DFT results

Sc5Rh6Sn (Immm); r2SCAN; ρ × λ (worst axis): 23.5 ×10⁻¹⁶ Ω m²
rhombohedral Mo-Al compound MoAl5 (R-3c); r2SCAN; ρ × λ (worst axis): 22.6 ×10⁻¹⁶ Ω m²
orthorhombic Y4PdGe8 (yttrium palladium germanide) (Pmm2); r2SCAN; ρ × λ (worst axis): 78.5 ×10⁻¹⁶ Ω m²
tetragonal Pd-Au compound PdAu2 (I4/mmm); r2SCAN; ρ × λ (worst axis): 11.1 ×10⁻¹⁶ Ω m²
monoclinic SrCa2PuTe4 (strontium calcium plutonium telluride) (P2/m); r²SCAN+rVV10; ρ × λ (worst axis): 112 ×10⁻¹⁶ Ω m²; spin polarization of the current: 60 %
Ba2Au3Bi5 (Ibam); r²SCAN+rVV10; ρ × λ (worst axis): 53.5 ×10⁻¹⁶ Ω m²
tetragonal Y-Mg-Sn compound YMgSn2 (I-42m); r2SCAN; ρ × λ (worst axis): 58.5 ×10⁻¹⁶ Ω m²
tetragonal Sc-Au-In compound ScAuIn2 (P4/mmm); r2SCAN; ρ × λ (worst axis): 13.0 ×10⁻¹⁶ Ω m²
orthorhombic La4CuGe8 (lanthanum copper germanide) (Pmm2); r2SCAN; ρ × λ (worst axis): 303 ×10⁻¹⁶ Ω m²
hexagonal Hf-Al-Sn compound Hf6AlSn2 (P-62m); r2SCAN; ρ × λ (worst axis): 50.0 ×10⁻¹⁶ Ω m²
orthorhombic Sr-Ni-Zn compound Sr3Ni2Zn9 (Immm); r2SCAN; ρ × λ (worst axis): 22.1 ×10⁻¹⁶ Ω m²
orthorhombic Rb2Tl2Br5 (rubidium thallium bromide) (Ima2); r²SCAN+rVV10; ρ × λ (worst axis): 792 ×10⁻¹⁶ Ω m²